Computed values

Ni6SnGe in P-6m2 by r2SCAN meta-GGA → nearest-neighbour Ni–Ni distance 2.46 angstrom, minimum nickel–germanium bond distance d_min 2.54 angstrom, minimum nickel–tin bond distance d_min 2.57 angstrom
Li₄PtIrO₆ in C2 by r2SCAN meta-GGA → minimum iridium–oxygen bond distance d_min 1.98 angstrom, minimum platinum–oxygen bond distance d_min 2.02 angstrom, minimum lithium–oxygen bond distance d_min 2.06 angstrom
TiV₅C₃ in C2/m by r2SCAN meta-GGA → minimum vanadium–carbon bond distance d_min 1.98 angstrom, minimum titanium–carbon bond distance d_min 2.03 angstrom
CeMgTcN3 in P21/m by r2SCAN meta-GGA → minimum technetium–nitrogen bond distance d_min 2.04 angstrom, minimum magnesium–nitrogen bond distance d_min 2.11 angstrom, minimum cerium–nitrogen bond distance d_min 2.35 angstrom
CuGaTeS in Cc by r2SCAN meta-GGA → minimum copper–sulfur bond distance d_min 2.29 angstrom, minimum gallium–sulfur bond distance d_min 2.33 angstrom, minimum copper–tellurium bond distance d_min 2.58 angstrom
Ra₂GdPaO₆ in Fm-3m by r2SCAN meta-GGA → minimum protactinium–oxygen bond distance d_min 2.18 angstrom, minimum gadolinium–oxygen bond distance d_min 2.29 angstrom, minimum radium–oxygen bond distance d_min 3.16 angstrom
Li₅CrF₈ in Cmmm by r2SCAN+U → minimum chromium–fluorine bond distance d_min 1.90 angstrom, minimum lithium–fluorine bond distance d_min 1.92 angstrom
Rb₂TlBiF₆ in P2₁/c by r2SCAN meta-GGA → minimum bismuth–fluorine bond distance d_min 2.27 angstrom, minimum thallium–fluorine bond distance d_min 2.70 angstrom, minimum rubidium–fluorine bond distance d_min 2.79 angstrom
MgMnPd₂ in P4/mmm by r2SCAN meta-GGA → minimum magnesium–palladium bond distance d_min 2.71 angstrom, minimum manganese–palladium bond distance d_min 2.71 angstrom
LaNiGaAl in R3m by r2SCAN meta-GGA → minimum nickel–aluminum bond distance d_min 2.44 angstrom, minimum nickel–gallium bond distance d_min 2.46 angstrom, minimum lanthanum–gallium bond distance d_min 3.19 angstrom
CaScPt in Pnma by r2SCAN meta-GGA → minimum scandium–platinum bond distance d_min 2.72 angstrom, minimum calcium–platinum bond distance d_min 3.13 angstrom
La₃Co in Cmcm by r2SCAN meta-GGA → minimum lanthanum–cobalt bond distance d_min 2.68 angstrom
Ta₃Ru in Immm by r2SCAN meta-GGA → minimum tantalum–ruthenium bond distance d_min 2.77 angstrom
Zr₂O(AsO₄)₂ in C2/m by r2SCAN meta-GGA → minimum arsenic–oxygen bond distance d_min 1.65 angstrom, minimum zirconium–oxygen bond distance d_min 2.01 angstrom
CrIr in Pmma by r2SCAN meta-GGA → minimum chromium–iridium bond distance d_min 2.62 angstrom
ZrMn₄Si₂ in P4₂/mnm by r2SCAN meta-GGA → minimum manganese–silicon bond distance d_min 2.40 angstrom, minimum zirconium–silicon bond distance d_min 2.87 angstrom